First-principles data

| Formula | Space group | Case | Functional | Result |
|---|---|---|---|---|
| monoclinic Rb₂KInF₆ | - | electron transport | r2SCAN with spin–orbit coupling | Seebeck coefficient at 300 K (doping 1e+18 per cm³) -422 μV/K; Seebeck coefficient at 300 K (doping 1e+19 per cm³) -230 μV/K; Seebeck coefficient at 300 K (doping 1e+20 per cm³) -78 μV/K |
| B2 Ti3 | No. 127 | (100) surface plane | DFT (PBEsol) | surface energy 2.89 J/m² |
| B2 C1 Fe2 La2 | No. 12 | - | r2SCAN meta-GGA | log moment slope with log volume 4.22; hydrostatic bulk modulus 91.6 GPa |
| C2 I3 N2 Rb1 | No. 59 | - | r2SCAN+rVV10 | energy of formation -0.01 eV per atom |